Simulation summary

Calculations on Cs4TiS4 (space group P42/nmc) with r2SCAN+rVV10 yield an effective mass of conduction electrons within the a–b plane of 8.0 m₀ and an electron effective mass along the c axis of 15 m₀.
Calculations on Al2Te4O11 (space group P21/c) with r²SCAN yield an effective mass of electrons along the crystallographic b axis of 2.6 m₀, an effective mass m_n* for electrons 19° away from [101] of 8.8 m₀ and an effective electron mass m*_e (∥ [10−1]) of 18 m₀.
Calculations on C4H8N10O6 (space group P21/c) with r2SCAN+rVV10 yield a m_e* (7° from a*) of 9.3 m₀, an electron effective mass at 7° from the c axis of 19 m₀ and an effective mass of electrons along the crystallographic b axis of 22 m₀.
Calculations on CrTiO4 (space group P2/c) with r2SCAN+U yield a m_e* (11° from a*) of 1.1 m₀, an effective mass of electrons along the crystallographic b axis of 3.6 m₀ and an electron effective mass at 11° from the c axis of 7.0 m₀.
Calculations on Sr2La6Cu3IrO16 (space group C2/m) with r²SCAN yield an effective mass of electrons along the crystallographic b axis of 1.5 m₀ and an electron mass 5° off the a-axis of 10 m₀.
Calculations on C8H14Cl2N10 (space group P-1) with r2SCAN+rVV10 yield an electron effective mass at 10° from the c axis of 1.1 m₀, a m_e* (9° from a*) of 6.1 m₀ and an electron effective mass m_e* (8° off the b-axis) of 8.9 m₀.
With r²SCAN, we obtain for Rb2PtCl2F4 (space group I4/mmm) an effective mass of conduction electrons within the a–b plane of 2.6 m₀ and an electron effective mass along the c axis of 0.35 m₀.
With r²SCAN, we obtain for K2Zr(NH2)6 (space group R-3c) an effective mass of conduction electrons within the a–b plane of 1.0 m₀ and an electron effective mass along the c axis of 3.0 m₀.
Calculations on NaTl3Mn2Cl8 (space group P-3m1) with r2SCAN+U+rVV10 yield an effective mass of conduction electrons within the a–b plane of 1.6 m₀ and an electron effective mass along the c axis of 0.77 m₀.
Calculations on MgNiCm2O6 (space group R-3) with r2SCAN+U yield an effective mass of conduction electrons within the a–b plane of 2.6 m₀ and an electron effective mass along the c axis of 1.7 m₀.
With r²SCAN, we obtain for BaZrGeO5 (space group C2/c) an effective mass of electrons along the crystallographic b axis of 0.56 m₀, an effective mass m_n* for electrons 4° away from [101] of 0.58 m₀ and an effective electron mass m*_e (∥ [10−1]) of 0.74 m₀.
With r2SCAN+rVV10, we obtain for Ba3Sn2As4 (space group C2/c) an effective mass of electrons along the crystallographic b axis of 0.24 m₀, an electron mass 12° off the a-axis of 0.50 m₀ and a m_e* at 12° from the ab-plane normal of 3.9 m₀.
Calculations on BaCaGeS4 (space group P21/m) with r2SCAN+rVV10 yield an effective mass of electrons along the crystallographic b axis of 0.50 m₀, a m_e* (4° from a*) of 1.4 m₀ and an electron effective mass at 4° from the c axis of 1.6 m₀.
With r²SCAN, we obtain for RbK2PtO2 (space group Pnnm) an electron effective mass along the c axis of 9.1 m₀, an electron effective mass along a of 11 m₀ and an effective mass of electrons along the crystallographic b axis of 19 m₀.
Calculations on SBN50 (space group P4/mmm) with r²SCAN yield an effective mass of conduction electrons within the a–b plane of 0.45 m₀ and an electron effective mass along the c axis of 0.46 m₀.
Calculations on Ra2ScWO6 (space group R-3m) with r2SCAN+U yield an effective mass of conduction electrons within the a–b plane of 1.0 m₀ and an electron effective mass along the c axis of 0.85 m₀.